Calculated properties

formula	functional	remark	total thermal conductivity (600 K) [W/(m K)]
amorphous W33Zr67	DFT-r2SCAN	a learned potential made the glass; some cells are partly ordered; this method failed its lab check	11.0
amorphous B30Mo54Ti10W6	DFT-r2SCAN	a learned potential made the glass; this method failed its lab check	10.5